Computed values

formula, symmetry, theory, distance to the convex hull [meV/atom], atomization energy per atom [eV/atom], crystallographic density Dx [g cm⁻³], formation energy with SOC [eV/atom]
K2O6PuSi2, R-3m, r²SCAN, 93, 5.60, 4.52, -2.757